Calculated properties

Holes in BeCdGe2P4 (I-4) was studied in r2SCAN with spin–orbit coupling, where its highest power factor over relaxation time (300 K) equals 13 ×10¹⁰ W/(m K² s), its highest power factor over relaxation time (600 K) equals 44 ×10¹⁰ W/(m K² s) and its highest power factor over relaxation time (900 K) equals 82 ×10¹⁰ W/(m K² s).